| Crystal | Space group | Theory | Remark | Result |
|---|---|---|---|---|
| Rb₂TeO₄ | I4/mmm | AFQMC | - | cohesive energy per atom 3.598 eV per atom |
| half-Heusler ZrCoBi (110) contacted by bcc W (110) | - | r²SCAN+rVV10 with HSE06 band edges | this method failed a lab check: a barrier's change between two metals on one substrate | electron Schottky barrier 0.13 eV; hole Schottky barrier 1.17 eV |